DFT results

ordered CdS0.2Te0.8 (space group Cm) was studied in DFT-HSE06, where its theoretical widest gap near the Fermi level equals 1.399 eV and its theoretical gap between filled and empty levels equals 1.399 eV.
Sn4CuAg2Co (space group P3m1) was studied in DFT-HSE06, where its density of states within about 0.2 eV of the Fermi level equals 0.323 states/eV per atom.
Within DFT-r2SCAN, KSb3O5 (space group P21/c) is found to have an energy of formation of -1.54 eV per atom.
TiNb4Tc5 (space group P4/mmm) was studied in DFT-r2SCAN, where its interband ε2 (3 eV) equals 31 and its interband ε2 (5 eV) equals 19.
GeB4CO6 (space group F-43m) was studied in DFT-r2SCAN, where its energy of formation equals -1.92 eV per atom.
Within DFT-r2SCAN, Ga2Ni6Er3 (space group Im-3m) is found to have a phonon energy below which half of the resistivity at 77 K lies of 13 meV.
Ni2TaTi3 (space group Fmm2) was studied in SevenNet-0 (machine-learned potential), where its lowest optical phonon at the zone centre (negative if imaginary) equals 80.75 cm⁻¹.
KCeTe2 (space group R-3m) was studied in r2SCAN+rVV10, where its elastic constant (C11) equals 56.8 GPa, its elastic constant (C12) equals 15.8 GPa, its elastic constant (C13) equals 19.0 GPa, its elastic constant (C33) equals 40.7 GPa, its elastic constant (C44) equals 20.4 GPa and its elastic constant (C14) equals 8.7 GPa.
CaCs2Cl3F (space group Immm) was studied in r2SCAN+rVV10 shifted to the HSE06 gap, where its refractive index at 589 nm (along a) equals 1.62, its refractive index at 589 nm (along b) equals 1.64 and its refractive index at 589 nm (along c) equals 1.64.
A neutral In vacancy in Ca3InN3 (space group P63/m) (28-atom cell) was studied in DFT-HSE06, where its theoretical gap between filled and empty levels equals 0.833 eV, its net spin moment of the cell equals 3 μB and its largest spin moment on one atom equals 0.813 μB.
ordered Mg0.5Zn0.5Se (space group R3m) was studied in mTASK, where its hole mass (harmonic mean over directions) equals 0.504 m_e.
amorphous silicon potassium phosphorus oxide (K/(Si+K+P) = 0.3, P/(Si+K+P) = 0.15) was studied in r2SCAN+rVV10 (remark: a learned potential made the glass), where its mean Born charge (K) equals 1.18 e, its mean Born charge (O) equals -1.56 e, its mean Born charge (P) equals 3.23 e and its mean Born charge (Si) equals 3.10 e.
Ag3Zn4F12 (space group Im-3) was studied in DFT-r2SCAN (remark: metallic, and in good metals electrons carry most of the heat), where its bulk over shear modulus equals 3.40, its longitudinal sound speed equals 5.04 km/s, its transverse sound speed equals 2.32 km/s, its mean sound speed equals 2.61 km/s, its Debye temperature equals 332 K and its minimum lattice thermal conductivity equals 0.98 W/(m K).
Within MACE-MPA-0 (machine-learned potential), YNi4Ge (space group Cmmm) is found to have a highest zone-centre vibration of the computed cell of 294.8 cm⁻¹.
Within DFT-HSE06, Zn2MnTe3 (space group Cc) is found to have a theoretical least direct gap of 2.69 eV and a theoretical band gap with spin-orbit coupling of 2.50 eV.
Ir3RhHf4 (space group I4/mmm) was studied in DFT-r2SCAN, where its mean Bader charge (Hf) equals 1.75 e, its mean Bader charge (Rh) equals -1.19 e and its mean Bader charge (Ir) equals -1.93 e.
SnZrSe3S (space group Pmn21) was studied in r2SCAN+rVV10, where its energy above hull equals 74 meV/atom, its cohesive energy equals 4.43 eV/atom, its density equals 5.15 g/cm³ and its formation energy with spin-orbit coupling equals -0.986 eV/atom.
Within DFT-HSE06, rhenium incorporated on the tantalum sublattice (ReTa) in rocksalt TaC (space group Fm-3m) (1 out of 16) is found to have a density of states within about 0.4 eV of the Fermi level of 0.267 states/eV per atom.
Within DFT-r2SCAN, Zr4ZnS8 (space group R-3m) is found to have a permittivity at 633 nm (ε1) of 7.6 and a permittivity at 633 nm (ε2) of 1.2.
Within r2SCAN+rVV10, ordered In0.5Ga0.5S (space group C2/c) is found to have an electron mass (at 2° from c) of 0.15 m_e, an electron mass (at 2° from the normal to the bc plane) of 0.54 m_e and an electron mass (along b) of 0.62 m_e.
V4Cr2O13 (space group P21/c) was studied in r2SCAN+U, where its shear modulus equals 33 GPa and its Young's modulus equals 81 GPa.
MgCd3S4 (space group P-43m) was studied in B3PW91, where its theoretical smallest direct gap equals 2.988 eV.
NbSe3 (space group P21/m) (temp. 600 K) was studied in r2SCAN+rVV10, where its median free path (heat carriers) equals 25 nm, its median speed (heat carriers) equals 2.0 km/s and its median lifetime (heat carriers) equals 11 ps.
ZrCe3Rb3S8 (space group R-3m) was studied in r2SCAN+rVV10, where its mean electron mass equals 0.93 electron masses.
AgRb2CsF4 (space group Imm2) was studied in DFT (LDA), where its energy of formation equals -2.34 eV per atom.
Within DFT-PBEsol, Ti2P2TeSe (space group Imm2) is found to have a volume of 17.1 Å³ per atom.
Within r2SCAN+U, Co3La4O10 (space group P21/c) is found to have a states at the Fermi level of 0.070 per eV per atom.
Within DFT-HSE06, Fe3P4O14 (space group P1) is found to have a sizes of the largest moments within atomic spheres (Fe) of 4.03 μB and a sizes of the largest moments within atomic spheres (O) of 0.12 μB.
C11H8Fe2O7Te2 (space group P-1) was studied in r2SCAN+rVV10, where its electrons per atom (filled shells, Fe 3d) equals 6.9, its band centre from the valence band top (filled shells, Fe 3d) equals -1.74 eV, its electrons per atom (filled shells, H 1s) equals 0.6, its band centre from the valence band top (filled shells, H 1s) equals -5.33 eV, its electrons per atom (filled shells, C 2p) equals 2.5 and its band centre from the valence band top (filled shells, C 2p) equals -5.41 eV.
Within DFT-r2SCAN, RhNi3Ge4 (space group Pm) is found to have a unscreened plasma energy of free electrons of 3.95 eV, a least unscreened plasma energy over polarisations of 2.85 eV, a lowest plasmon of 19.03 eV, a sunlight absorbed by an opaque piece of 46 %, a daylight through a 10 nm film of 22 % and a width of hyperbolic range of 0.00 eV.
Within DFT-r2SCAN, Mn2NiPd6 (space group Fmmm) is found to have a states at the Fermi level per eV per atom of its element (Mn 3d) of 0.18, a states at the Fermi level per eV per atom of its element (Ni 3d) of 1.48 and a states at the Fermi level per eV per atom of its element (Pd 4d) of 0.58.
Within DFT-HSE06, GaMo2C MAX phase (+1% biaxial strain parallel to (0001)) is found to have a volume of 13.2 Å³ per atom.